Calculated properties

| Compound | Space group | Theory | Nearest neighbours (Ag–Ga) [Å] | Nearest neighbours (Ca–Ag) [Å] | Nearest neighbours (Ca–Ga) [Å] |
|---|---|---|---|---|---|
| Ca3Ag5Ga6 | Immm | r²SCAN | 2.65 | 3.13 | 3.16 |